{"compound": "amorphous Al2O3–Y2O3–SiO2 (51.4 mol% Al2O3, 28.8 mol% Y2O3, 19.8 mol% SiO2)", "method": "HSE", "remark": "a learned potential made the glass", "calculated bandgap with tail states [eV]": 5.377}
{"compound": "amorphous Al53Si42Ti5 oxide", "method": "r²SCAN", "remark": "a learned potential made the glass", "calculated bandgap with tail states [eV]": 3.510}
{"compound": "amorphous La54Si39Ta7 oxynitride with 14% N", "method": "HSE", "remark": "a learned potential made the glass", "calculated bandgap with tail states [eV]": 4.677}